DFT results

tetragonal La2RuPt3Ga4 (P-4m2, No. 115); r2SCAN; bulk modulus 131 GPa
orthorhombic Ru5RhGa6 (Immm, No. 71); r2SCAN; bulk modulus 224 GPa
ErFe4B (P6/mmm); r2SCAN; bulk modulus 157 GPa
trigonal Ba2CrRuO6 (P-3m1, No. 164); r2SCAN; bulk modulus 142 GPa
orthorhombic CuNiCrO4 (Imma, No. 74); r²SCAN+U; bulk modulus 190 GPa
tetragonal V5Mo4Fe (P4/mmm, No. 123); r2SCAN; bulk modulus 212 GPa
monoclinic NaLiHSiB3O8 (P21/c, No. 14); optB88-vdW; bulk modulus 59 GPa
trigonal Li2HfBr6 (P-31m, No. 162); vdW-DF; bulk modulus 14 GPa
B33 HfPt (Cmcm); r2SCAN; bulk modulus 190 GPa
monoclinic C12H16CdK2N12O16 (C2/m, No. 12); r²SCAN+rVV10; bulk modulus 32 GPa
orthorhombic RbNa2BO3 (Pmmn, No. 59); r2SCAN; bulk modulus 54 GPa
CuAuSeS3 (P21/m); r2SCAN; bulk modulus 44 GPa